Formula & Symmetry & lab value & Method & Remark & B$_{0}$ [GPa] \\
\hline
PdAu$_{4}$Ag & F$\bar{4}$3m & - & EAM (force field) & - & 139 \\
ZnZrO3 & R3c & - & PBEsol & - & 174 \\
Mg$_{3}$Cd$_{2}$Be$_{5}$Te$_{10}$ & P1 & - & r²SCAN+rVV10 & - & 49 \\
SbAs$_{3}$Te$_{6}$ & P2$_{1}$/m & - & r²SCAN+rVV10 & - & 25 \\
BeCd$_{3}$TeSe$_{3}$ & R3m & - & BEEF-vdW & - & 45 \\
η-Mn$_{3}$N$_{2}$ & - & - & r2SCAN & - & 138 \\
CaRh$_{2}$Cu$_{4}$ & I4/mmm & - & r2SCAN & - & 139 \\
CSe2 & Pa-3 & - & r²SCAN+D3(BJ) & - & 7 \\
Co3Ag2Cu3 & P3m1 & - & PBEsol & - & 167 \\
Ni$_{20}$Zn$_{3}$B$_{6}$ & Fm$\bar{3}$m & - & r2SCAN & - & 233 \\
Np$_{2}$Pd$_{2}$In & P4/mbm & - & PBEsol & not the ground state & 106 \\
Sr4OCl6 & P63mc & - & r²SCAN+rVV10 & - & 42 \\
Ti$_{5}$AgZn$_{6}$ & Immm & - & r2SCAN & - & 112 \\
C$_{13}$H$_{15}$N$_{3}$O$_{2}$S & P$\bar{1}$ & - & r²SCAN+rVV10 & - & 15 \\
Nb$_{3}$Ni$_{2}$ & P6$_{3}$/mmc & - & r2SCAN & - & 174 \\
K$_{4}$Na$_{3}$AgO$_{4}$ & I$\bar{4}$2m & - & MACE-MPA-0 (machine-learned potential) & - & 36 \\
SrNi$_{2}$GeAs & I4mm & - & PBEsol & - & 84 \\
Sr$_{3}$NiAu & C2/m & - & PBEsol & - & 18 \\
NiRh2Cu6 & P-1 & - & r2SCAN & - & 189 \\
CrRh3Zn2 & P4/mmm & - & r2SCAN & - & 199 \\
CuCrO2 & R-3m & bulk modulus 156 GPa (delafossite, rhombohedral, powder, high-pressure XRD) & PBE0 & - & 173 \\
Sm$_{2}$Mo$_{2}$C$_{3}$ & C2/m & - & r2SCAN & - & 159 \\
SrMgCr$_{2}$O$_{8}$ & P$\bar{3}$m1 & - & r2SCAN & - & 69 \\
MnAl & Pmma & - & r2SCAN & - & 93 \\